Simulation summary

orthorhombic ZnSiN2 (Pna21) by r2SCAN (remark: without LO-TO splitting) -> top optical phonon 946 cm-1
YbCdSn (P6̄2m, No. 189) by r2SCAN (remark: without LO-TO splitting) -> top optical phonon 148 cm-1
AlB2-type VB2 (P6/mmm) by HSE06 (remark: without LO-TO splitting) -> top optical phonon 958 cm-1
Fe₂B₂O₅ (P1̄, No. 2) by r2SCAN+U (remark: without LO-TO splitting) -> top optical phonon 1460 cm-1